BeCu2SiTe4 (space group #121) by r2SCAN+rVV10 -> 3d orbital population per Cu atom (occupied states) 9.8, Cu 3d-band center vs. VBM (occupied states) -2.65 eV, 3p orbital population per Si atom (occupied states) 2.5, 5s orbital population per Te atom (occupied states) 1.7, Te 5s-band center vs. VBM (occupied states) -12.16 eV, 5p orbital population per Te atom (occupied states) 4.4